Computed values

With DFT (PBEsol), we obtain for In$_5$CoHf in P4/mmm, #123 a C$_{33}$ of 148.4 GPa, a C$_{44}$ of 33.05 GPa, a polycrystalline Poisson's ratio ν (Hill average) of 0.318, a longitudinal wave speed c$_L$ in a polycrystal of 3.893 km/s, a polycrystalline transverse sound velocity of 2.012 km/s and a Θ$_D$ (elastic) of 245.8 K.
Calculations on half-Heusler titanium cobalt antimonide with vdW-DF-cx yield a C$_{33}$ of 282 GPa, a C$_{44}$ of 71.4 GPa and a C$_{66}$ of 71.4 GPa.
Experimentally, Sb (R-3m) has a C33 of 44.9 GPa (α-As type), a C44 of 39.3 GPa (single crystal, 295 K) and a C66 of 34.2 GPa (single crystal, 298 K). Calculations on rhombohedral antimony in R$\bar{3}$m, #166 with optB86b-vdW yield a C$_{33}$ of 44.9 GPa, a C$_{44}$ of 35.9 GPa and a C$_{66}$ of 36.7 GPa.
With r2SCANh, we obtain for spinel MnFe2O4 in Fd-3m a C$_{33}$ of 237 GPa, a C$_{44}$ of 87.9 GPa and a C$_{66}$ of 87.9 GPa.
Calculations on CdZn$_3$C$_4$N$_8$ in R$\bar{3}$m, #166 with DFT (PBEsol) yield a C$_{33}$ of 363.0 GPa, a C$_{44}$ of 11.41 GPa, a highest Γ-point phonon frequency of the simulation cell of 2064 cm^-1, a formation energy referenced to the R$\bar{3}$m phases of CdCN$_2$ and ZnCN$_2$ of 14.58 meV atom⁻¹ and a polycrystalline Poisson's ratio ν (Hill average) of 0.378.
With HSE06 hybrid DFT, we obtain for Al$_2$HfTi$_3$C$_2$ in P3m1, #156 a C$_{33}$ of 290.7 GPa, a C$_{44}$ of 120.7 GPa, a polycrystalline Poisson's ratio ν (Hill average) of 0.174, a longitudinal wave speed c$_L$ in a polycrystal of 7.393 km/s, a polycrystalline transverse sound velocity of 4.644 km/s and a Θ$_D$ (elastic) of 625.1 K.
Calculations on NbTa$_2$TiC$_4$ in I$\bar{4}$m2, #119 with DFT (PBEsol) yield a C$_{33}$ of 730.1 GPa, a C$_{44}$ of 191.3 GPa, a polycrystalline Poisson's ratio ν (Hill average) of 0.208, a longitudinal wave speed c$_L$ in a polycrystal of 7.699 km/s, a polycrystalline transverse sound velocity of 4.676 km/s and a Θ$_D$ (elastic) of 697.6 K.
Calculations on Ti$_5$TaC$_4$Si$_2$ in P3m1, #156 with DFT (PBEsol) yield a C$_{33}$ of 379.8 GPa, a C$_{44}$ of 171.1 GPa, a polycrystalline Poisson's ratio ν (Hill average) of 0.215, a longitudinal wave speed c$_L$ in a polycrystal of 8.114 km/s, a polycrystalline transverse sound velocity of 4.889 km/s and a Θ$_D$ (elastic) of 705.7 K.
Calculations on monoclinic copper germanium sulfide with r2SCAN+rVV10 yield a C$_{33}$ of 147 GPa, a C$_{44}$ of 30.5 GPa and a C$_{66}$ of 42.4 GPa.
Calculations on AuIn2 in Fm-3m with r2SCAN+D4 yield a C$_{33}$ of 97.9 GPa, a C$_{44}$ of 25.7 GPa and a C$_{66}$ of 25.7 GPa.
With DFT (PBEsol), we obtain for HfCa$_2$O$_4$ in I4/mmm, #139 (at 15 GPa) a C$_{33}$ of 356.5 GPa, a C$_{44}$ of 56.06 GPa, a polycrystalline Poisson's ratio ν (Hill average) of 0.314, a longitudinal wave speed c$_L$ in a polycrystal of 7.234 km/s, a polycrystalline transverse sound velocity of 3.771 km/s and a Θ$_D$ (elastic) of 536.8 K.
With DFT (PBEsol), we obtain for Al$_4$InP$_3$N$_2$ in R3m, #160 a C$_{33}$ of 230.0 GPa, a C$_{44}$ of 37.56 GPa, a polycrystalline Poisson's ratio ν (Hill average) of 0.308, a H$_V$ (empirical estimate) of 6.511 GPa, a longitudinal wave speed c$_L$ in a polycrystal of 6.803 km/s and a polycrystalline transverse sound velocity of 3.582 km/s.
Calculations on LiGaO2 in Pna21 with vdW-DF3-opt2 yield a C$_{33}$ of 158 GPa, a C$_{44}$ of 48.6 GPa and a C$_{66}$ of 50.3 GPa.
Measurements on Pb (Fm-3m) find a C44 of 15 GPa (single crystal, 298 K). Calculations on fcc metallic lead with r2SCAN+D4 yield a C$_{33}$ of 53.6 GPa, a C$_{44}$ of 18.3 GPa and a C$_{66}$ of 18.3 GPa.
With DFT (PBEsol), we obtain for Pd$_5$Mo in P$\bar{6}$2m, #189 a C$_{33}$ of 398.3 GPa, a C$_{44}$ of 40.70 GPa, a polycrystalline Poisson's ratio ν (Hill average) of 0.370, a longitudinal wave speed c$_L$ in a polycrystal of 5.151 km/s, a polycrystalline transverse sound velocity of 2.338 km/s and a Θ$_D$ (elastic) of 321.7 K.
Calculations on Sn2In2STe4 in P-3m1 with DFT-LDA yield a C$_{33}$ of 43.11 GPa, a C$_{44}$ of 7.19 GPa and a polycrystalline Poisson's ratio ν (Hill average) of 0.358.
Calculations on AuCo$_2$Hf$_2$ in P4/mbm, #127 with r2SCAN meta-GGA yield a C$_{33}$ of 207.6 GPa, a C$_{44}$ of 79.77 GPa, a polycrystalline Poisson's ratio ν (Hill average) of 0.346, a longitudinal wave speed c$_L$ in a polycrystal of 4.220 km/s, a polycrystalline transverse sound velocity of 2.045 km/s and a Θ$_D$ (elastic) of 273.8 K.
With vdW-DF2, we obtain for Cr3MnGa2 in P4mm a C$_{33}$ of 217.6 GPa, a C$_{44}$ of 88.27 GPa, a polycrystalline Poisson's ratio ν (Hill average) of 0.281, a longitudinal wave speed c$_L$ in a polycrystal of 6.097 km/s, a polycrystalline transverse sound velocity of 3.366 km/s and a Θ$_D$ (elastic) of 473.9 K.